First-principles data

## orthorhombic Dy2Co3Ga9 in Cmcm, #63
r²SCAN results
ρλ product along the least favorable axis: 39.9 ×10⁻¹⁶ Ω m²

## Fe2O(PO4) in I41md
r2SCAN+U results
max. AM spin splitting: 0.56 eV
average AM spin splitting: 0.206 eV
stabilization energy of the best altermagnetic state over the best non-altermagnetic state: 25.7 meV per magnetic atom

## Ti4TaFe5 in P4/mmm
r²SCAN results
maximum spin moment within an atomic sphere: 1.27 μB

## monoclinic CsKInCl3 in C2/m, #12
r2SCAN+rVV10 results
In 5p electron count per atom (filled states): 1.1
Cl 3p electron count per atom (filled states): 5.7
normalized first moment of the occupied Cl 3p projected density of states about the VBM: -2.98 eV

## trigonal MgPd2CuGa2 in P-3m1, #164
r²SCAN results
electric field gradient Vzz at Ga: 1.05 ×10²¹ V/m²
EFG asymmetry parameter η at the Ga site: 0.00
magnitude of e²qQ/h at the Ga site: 4.36 MHz
highest nuclear quadrupole resonance frequency of gallium: 2.18 MHz

## monoclinic Ag6Au2In in C2/c, #15
r²SCAN results
bare plasma frequency ωpl: 6.24 eV
Fermi velocity vF (rms): 10.4 ×10⁵ m/s
ρ0λ product: 13.8 ×10⁻¹⁶ Ω m²
minimum unscreened plasma frequency: 5.89 eV
highest plasma frequency ωp in any direction: 6.42 eV
best-axis ρλ: 12.8 ×10⁻¹⁶ Ω m²

## orthorhombic Cr3BO6 in Pnma, #62, at 600 K
r2SCAN+U results
cubic anharmonic force as a percentage of the harmonic force at classical thermal displacements: 18
percentage contribution of four-phonon processes to the scattering of heat-carrying phonons: 4
percentage of lattice thermal conductivity from wave-like tunnelling: 5

## monoclinic Ba2SnSbAs in P2_1/m, #11, hole carriers
r2SCAN with spin–orbit coupling results
remark: The undoped crystal's own electrons and holes change the coefficient by 10 μV/K or more up to 10¹⁹ per cm³ at 300 K, up to 10²⁰ at 600 K and up to 10²⁰ at 900 K, and the second set's often at heavier doping and lower temperature too. Those values, of which some even have their sign reversed, hang on the gap, and on giving electrons and holes the same relaxation time. r2SCAN usually makes a gap too narrow. HSE06 gives these bands a gap of 0.28 eV
thermopower at 600 K for a doping level of 1e+18 cm⁻³: -100 μV K⁻¹
thermopower at 600 K for a doping level of 1e+19 cm⁻³: -14 μV K⁻¹
thermopower at 600 K for a doping level of 1e+20 cm⁻³: 154 μV K⁻¹
thermopower at 600 K for a doping level of 1e+21 cm⁻³: 32 μV K⁻¹